{"formula": "Rb2PaAt6", "sg": "Fm-3m", "xc": "r²SCAN+rVV10", "formation energy relative to the convex hull [meV per atom]": 0.0, "crystal density [g/cm3]": 6.26, "formation energy per atom including spin-orbit coupling [eV/atom]": -1.063}
{"formula": "CaPbCoF6", "sg": "P-31c", "xc": "r²SCAN+U", "formation energy relative to the convex hull [meV per atom]": 67, "crystal density [g/cm3]": 4.91, "formation energy per atom including spin-orbit coupling [eV/atom]": -2.955}
{"formula": "hexagonal P4O10", "sg": "R3c, no. 161", "xc": "r²SCAN+rVV10", "formation energy relative to the convex hull [meV per atom]": 61, "cohesive energy of the solid [eV/atom]": 5.15, "crystal density [g/cm3]": 2.48, "lab value": "cohesive energy 4.9512 eV per atom (hexagonal, 0 K), density 2.3 g/cm³ (H-form)"}
{"formula": "monoclinic magnesium iron bromide MgFe2Br8", "sg": "C2/m, no. 12", "xc": "r²SCAN+U+rVV10", "formation energy relative to the convex hull [meV per atom]": 52, "crystal density [g/cm3]": 3.86}